Simulation summary

formula	symmetry	method	remark	result
orthorhombic Fe₃V	#69	MACE-MPA-0 (machine-learned potential)	-	volume of the unit cell (Z = 4) 185.2 Å³
triclinic GaAlCdSe₃Te	#1	PET-OMat-S (machine-learned potential)	-	unit cell volume (Z = 1) 201.0 Å³; volume per atom 28.71 Å³
orthorhombic Ag₂CaSr	#38	DFT (PBEsol)	-	unit cell volume (8 atoms) 224.4 Å³
tetragonal PdTa₂	#140	r2SCAN+rVV10	-	unit cell volume (Z = 4) 206.8 Å³
cubic RhIrMo₆	#200	HSE06 hybrid DFT	-	unit-cell volume (8 atoms) 120.1 Å³; volume per atom 15.01 Å³
RbBaBi	Pnma	r2SCAN meta-GGA	-	volume of the unit cell (Z = 4) 576.6 Å³
orthorhombic Re₃C	#63	DFT (PBEsol)	-	cell volume V (Z = 4) 194.5 Å³
orthorhombic ZrAu₃NaTe₄	#44	vdW-DF3-opt2	-	unit cell volume 1098 Å³; number of formula units Z 4
tetragonal BiCa₄TeSBr	#119	r2SCAN+SOC	-	unit cell volume 476.1 Å³; number of formula units Z 2; volume per atom 29.76 Å³
monoclinic KOH	#14	MACE-MPA-0 (a learned potential that was trained on PBE), at its own relaxed structure and not DFT's	-	volume of the conventional unit cell 174.4 Å³; number of atoms in the cell 12
orthorhombic AlGa₄InAs₆	#25	HSE06 hybrid DFT	-	conventional cell volume 285.0 Å³; number of atoms in the cell 12
tetragonal SnK₂Br₆	#87	HSE06 hybrid DFT	-	unit cell volume 624.0 Å³; number of formula units Z 2; volume per atom 34.66 Å³
beta-Si3N4	P63/m	HSE06 hybrid DFT	-	unit cell volume 145.2 Å³; number of atoms in the cell 14; volume per atom 10.37 Å³
rhombohedral Na₇CN₂	#166	r2SCAN meta-GGA	-	conventional cell volume (hexagonal axes) 3356 Å³; number of formula units Z 12
Ta4MoS2	I4/mmm	r2SCAN+rVV10	-	unit cell volume (Z = 2) 232.0 Å³; volume per atom 16.57 Å³
tetragonal Na₂O	#136	DFT (PBEsol)	-	unit-cell volume 99.59 Å³; number of formula units Z 2
Ti4Co7Ni	P2/m	r2SCAN meta-GGA	-	volume of the conventional unit cell 142.9 Å³; number of formula units Z 1; volume per atom 11.91 Å³
orthorhombic ScCd₂CuTe₄	#42	HSE06 hybrid DFT	-	unit-cell volume (32 atoms) 1056 Å³
Mn2MoO4	P4122	r2SCAN+U	-	volume of the conventional unit cell (Z = 4) 343.3 Å³
tetragonal RhKGe	#129	optB88-vdW	-	unit cell volume 142.6 Å³; number of formula units Z 2
orthorhombic Al₂CaC₂	#62	r2SCAN meta-GGA	-	unit cell volume 252.4 Å³; number of formula units Z 4
TbInAs	P-6m2	DFT (PBEsol)	-	conventional cell volume 71.74 Å³; number of atoms in the cell 3
tetragonal TiHfSiN₄	#91	r2SCAN meta-GGA	-	volume of the conventional unit cell (Z = 4) 299.9 Å³
Pt2AgB	R3m	AM05	-	cell volume (hexagonal axes, Z = 3) 166.8 Å³
rhombohedral Ag₂LaCd	#166	PET-OMAD-S (machine-learned potential)	-	unit cell volume (hexagonal axes, 12 atoms) 281.3 Å³
hexagonal TaVCN	#187	BEEF-vdW	-	conventional cell volume (Z = 1) 47.05 Å³; volume per atom 11.76 Å³
triclinic MgSb₄O₈	#2	r2SCAN meta-GGA	-	volume of the unit cell 187.6 Å³; number of formula units Z 1
TaNbAsP	Imm2	DFT (PBE)	-	unit-cell volume 134.5 Å³; number of atoms in the cell 8; volume per atom 16.81 Å³
orthorhombic GaPd₂Y	#62	r2SCAN meta-GGA	-	conventional cell volume 291.3 Å³; number of formula units Z 4
Cs2CoSeSF	Cm	DFT (PBEsol)	doubtful: it relaxed to a cell whose proportions differ from the given one's by over 8%	cell volume (12 atoms) 267.2 Å³; volume per atom 22.26 Å³
tetragonal HgMgSe₂	#115	DFT-LDA	-	volume of the unit cell 107.9 Å³; number of formula units Z 1
(C4H8O2)(Br2)2	C2/m	r2SCAN+D4	-	cell volume V 651.6 Å³; number of atoms in the cell 36